DFT results

## NiAl$_5$ (I4/mcm, no. 140), neutral nickel monovacancy (VNi), 48-site supercell
r2SCAN results
average outward breathing displacement of the defect's nearest neighbours: -0.012 Å
maximum change in position of a host atom: 0.051 Å

## HfTi2AlN (Cmcm), neutral Ti vacancy, 30-atom cell
r2SCAN results
average outward breathing displacement of the defect's nearest neighbours: 0.103 Å
maximum change in position of a host atom: 0.105 Å

## MgLa$_2$Ni$_4$Ge$_3$ (P$\bar{4}$m2, no. 115), neutral antisite nickel on the lanthanum sublattice (NiLa), 30-site supercell
r2SCAN results
average outward breathing displacement of the defect's nearest neighbours: -0.054 Å
maximum change in position of a host atom: 0.285 Å

## Ag2MnGeTe4 (I-42m), neutral Te-on-Mn antisite, 32-atom cell
PBEsol results
average outward breathing displacement of the defect's nearest neighbours: 0.364 Å
maximum change in position of a host atom: 0.370 Å

## ZrPdGe (P2$_1$/m, no. 11), neutral zirconium monovacancy (VZr) (next to 5 Ge, 6 Pd and 4 Zr), 36-site supercell
r2SCAN results
average outward breathing displacement of the defect's nearest neighbours: -0.027 Å
maximum change in position of a host atom: 0.192 Å

## Ge$_2$Si$_{13}$C (Cm, no. 8), neutral silicon monovacancy (VSi) (site 2 of 13), 32-site supercell
PBEsol results
average outward breathing displacement of the defect's nearest neighbours: 0.083 Å
maximum change in position of a host atom: 0.477 Å

## SrTe$_2$ (Pnma, no. 62), neutral strontium monovacancy (VSr), 24-site supercell
r2SCAN results
average outward breathing displacement of the defect's nearest neighbours: 0.023 Å
maximum change in position of a host atom: 0.226 Å

## VTaC2 (P4mm), neutral V-on-Ta antisite (site 2 of 3), 48-atom cell
r2SCAN results
average outward breathing displacement of the defect's nearest neighbours: -0.034 Å
maximum change in position of a host atom: 0.117 Å